{"compound": "Ni3AuBi8", "space_group": "R-3", "method": "r2SCAN meta-GGA", "field gradient Vzz (Ni) [×10²¹ V/m²]": -1.88, "field gradient's asymmetry (Ni)": 0.19, "quadrupole coupling size (Ni) [MHz]": 7.38, "highest NQR line (Ni) [MHz]": 3.71}
{"compound": "LaTiTa3O11", "space_group": "C2", "method": "r2SCAN shifted to the HSE06 gap", "onset of direct absorption at 1 per μm [eV]": 4.67, "computed onset above band gap [eV]": 0.10, "onset of direct absorption at 10 per μm [eV]": 4.90, "direct absorption at 589 nm [per μm]": 0.00, "efficiency of an ideal solar cell 0.5 μm thick by direct absorption [%]": 0.0}
{"compound": "Cu2F5", "space_group": "P-1", "method": "r2SCAN meta-GGA", "mean Bader charge (Cu) [e]": 1.61, "mean Bader charge (F) [e]": -0.65}
{"compound": "Zn4Ga4Al", "space_group": "I4/mmm", "method": "r2SCAN meta-GGA", "absorption of a small sphere in water (400 to 700 nm) [μm²/μm³]": 2.9, "absorption of a small sphere in water (700 to 1350 nm) [μm²/μm³]": 0.94}